First-principles data

formula, system, functional, isotopically pure lattice thermal conductivity [W/mK], C_V/V [MJ/(m³ K)], heat-capacity-weighted anharmonic linewidth (% of frequency), size of cubic forces relative to harmonic forces in per cent for classical thermal motion
aluminate sodalite Ca4Al6O12S, absolute temperature 300 K, r2SCAN meta-GGA, 4.8, 1.83, 1.9, 15